| Compound | Space group | System | Theory | Remark | Result |
|---|---|---|---|---|---|
| LaIrP | I41md | - | PBEsol + SOC | - | ρa(300 K) 130 μΩ·cm; resistivity parallel to c at 300 K 140 μΩ·cm |
| amorphous tin indium germanium oxide (Sn0.5In0.3Ge0.2O1.85) | - | - | r2SCAN+rVV10 | a learned potential made the glass | harmonic phonon specific heat at 100 K 0.164 kJ/(kg K); harmonic phonon specific heat at 150 K 0.243 kJ/(kg K); harmonic phonon specific heat at 200 K 0.305 kJ/(kg K); harmonic phonon specific heat at 250 K 0.352 kJ/(kg K); harmonic phonon specific heat at 300 K 0.387 kJ/(kg K); harmonic phonon specific heat at 400 K 0.432 kJ/(kg K) |
| ZrAl3 (101) on BaF2 (110) | - | - | r2SCAN+rVV10 | - | shortest distance across the interface 1.84 angstrom; interfacial dipole 2.55 eV |
| rhombohedral NbTe2 | R3m, rhombohedral | - | r2SCAN+rVV10 | - | plasma energy 1.67 eV; root-mean-square Fermi velocity 2.65 ×10⁵ m/s; figure of merit ρ0λ 51.4 ×10⁻¹⁶ Ω m²; minimum unscreened plasma frequency 1.01 eV; Drude plasma energy (maximum over directions) 1.91 eV; electrical resistivity times electron mean free path (ρ·λ) for transport along the best axis 37.4 ×10⁻¹⁶ Ω m² |
| RbK2AlSb2 | Ibam | - | r2SCAN+rVV10 | - | hole effective mass along c 0.58 m0; hole effective mass along [100] 0.88 m0 |
| orthorhombic Ba2US5H | Cmc21, orthorhombic | - | r2SCAN+rVV10 | - | electron density-of-states effective mass 9.3 m0; conduction band effective density of states Nc at 300 K 7.2e+20 per cm³; CB1–CB2 separation within the CBM spin channel 0.00 eV; valence band DOS mass 27 m0; NV (300 K) 3.5e+21 per cm³; separation of the two highest valence bands in the VBM spin channel 0.00 eV |
| orthorhombic Pt7S8 | Pmmm, orthorhombic | - | r2SCAN+rVV10 | - | G 32 GPa; Young's modulus E 89 GPa |
| monoclinic GaNa2KI4 | P2/m, monoclinic | - | r2SCAN+rVV10 | - | energy above the ground-state hull 61 meV/atom; cohesive energy 2.72 eV atom⁻¹; density ρ 3.84 g/cm3; DFT+SOC formation energy -1.197 eV atom⁻¹ |
| Y2O3 | - | V_Y-mediated Zn_Y diffusion, bixbyite, q = -4 | RPA+ on r2SCAN's orbitals | The guest and the vacancy have formal charges of one sign, so they may repel, and be kept together only by the definition; this method missed its lab check | three-dimensional diffusion barrier 2.43 eV |
| TlFeTeO6 | P-31c | - | HSE06 | - | theoretical band gap Eg 1.91 eV |
| beta-Mo2HfO8 | C2/c, monoclinic | antisite Mo on the Hf sublattice (MoHf) | r2SCAN with HSE06 band edges | further charges may be stable | free-to-bound emission linewidth at 300 K (hole capture in charge state +1) 0.59 eV |
| trigonal Mg3S2Te | P-3m1, trigonal | - | optB88-vdW | - | theoretical band gap Eg 0.23 eV |
| Pn-3m Ag2O(110) on Fd-3m Ge(110) | - | - | r2SCAN+rVV10 with HSE06 band edges | - | valence band offset of Ag2O with respect to Ge -1.04 eV; conduction band offset of Ag2O with respect to Ge -0.684 eV |
| trigonal AlSbSiS | P3m1, trigonal | - | PBEsol on HSE06 bands + SOC | - | electron mobility (directional average, 300 K) 57.94 cm² V⁻¹ s⁻¹; μe in the basal plane at 300 K 55.54 cm² V⁻¹ s⁻¹; electron mobility parallel to c at 300 K 62.75 cm² V⁻¹ s⁻¹; Tr(μh)/3 at T = 300 K 310.2 cm² V⁻¹ s⁻¹; hole mobility within the (001) plane at 300 K 465.1 cm² V⁻¹ s⁻¹ |
| BAs | - | V_B-mediated Ge_B diffusion, zinc-blende, q = -2 | HSE06 | this method missed its lab check | three-dimensional diffusion barrier 3.91 eV |
| orthorhombic MgEuF4 | Cmcm, orthorhombic | - | r2SCAN | has imaginary modes; without LO-TO splitting | highest phonon wavenumber at q = 0 (without LO–TO splitting) 610 1/cm |
| cubic NpKS3 | Pm-3m, cubic | - | r2SCAN+rVV10 | - | PDOS(EF) of neptunium 6d orbitals per eV per atom of Np 0.050; PDOS(EF) of neptunium 5f orbitals per eV per atom of Np 1.23; PDOS(EF) of sulfur 3p orbitals per eV per atom of S 0.24 |
| hexagonal ZrHf3C2N2 | P-6m2, hexagonal | - | PBEsol | - | phonon-induced electrical resistivity parallel to the basal plane at 300 K 29.93 μΩ·cm; c-axis resistivity due to electron-phonon scattering at 300 K 18.33 μΩ·cm; EPC constant λ 0.379; average distance an electron travels between collisions at 300 K 8.014 nm |
| tetragonal AgCs5I4 | I4/mmm, tetragonal | - | r2SCAN+rVV10 | - | effective mass of electrons 0.53 m0 |
| orthorhombic ThAuCsTe3 | Cmcm, orthorhombic | - | r2SCAN+rVV10 | - | atomic volume 36.2 Å3/atom |
| monoclinic C10H12N2O10S2Zn | P21/c, monoclinic | - | r2SCAN+rVV10 | - | energy above the ground-state hull 178 meV/atom; cohesive energy 4.73 eV atom⁻¹; density ρ 2.08 g/cm3 |
| C26H22N6S8 | P-1 | - | r2SCAN+rVV10 | - | number of electrons in occupied 3p states per S atom 3.8; occupied S 3p band centre relative to EF -4.51 eV |
| hexagonal ZnCo6P4 | P-6m2, hexagonal | - | r2SCAN | - | atomic volume 11.1 Å3/atom |
| rhombohedral Ac2PbI2 | R-3m, rhombohedral | - | r2SCAN+rVV10 | - | valence-band separation Ev1 − Ev2 0.00 eV |
| orthorhombic Al2YLaO6 | Pbcm, orthorhombic | - | r2SCAN | - | Wulff-shape surface energy Σγ_hkl A_hkl/ΣA_hkl 1.58 J/m^2; surface area fraction of the dominant form on the equilibrium crystal shape 36 %; flatness of the equilibrium crystal shape 1; degree of elongation of the equilibrium particle shape 1.01; Wulff shape sphericity Ψ 0.95; energy of formation of a 5 nm nanocrystal -3.472 eV atom⁻¹ |
| hexagonal Zn5Ag | P-62m, hexagonal | wavelength: 1064, thickness: 10 | PBEsol | - | CIE b* -4; metric chroma (C*) 4; flat-surface solar absorptance 24 %; luminous transmittance in daylight (10 nm film) 8 %; width of the photon-energy range with indefinite permittivity 0.00 eV; polarization-dependent reflectance difference (1064 nm) 9 points |
| SrSn (001) on hexagonal Si3N4 (10-10) | - | - | r2SCAN+rVV10 | - | shortest distance across the interface 2.12 angstrom; interfacial dipole -1.79 eV |
| monoclinic Sn2Zn2As3N | C2, monoclinic | H interstitial (H_i), in the growth that favours it most | r2SCAN with HSE06 band edges | - | formation energy in the 0 charge state with the Fermi level at the valence band maximum 0.47 eV |
| orthorhombic AlSrF5 | P212121, orthorhombic | - | r2SCAN | - | valence-band separation Ev1 − Ev2 0.00 eV |
| α-AuO2F6 | - | at 2 GPa | CHGNet 0.3.0+D3(BJ) (machine-learned potential) | without LO-TO splitting | highest phonon wavenumber at q = 0 (without LO–TO splitting) 1832 1/cm |
| tetragonal Fe2Na4K2O5 | P42/mnm, tetragonal | - | r2SCAN+U | - | separation of the two highest valence bands in the VBM spin channel 0.00 eV |
| ZnSe (100) on AlInP2 (001) [zincblende (100)], fit 4 | - | - | r2SCAN+rVV10 | - | minimum film–substrate interatomic distance 2.32 angstrom |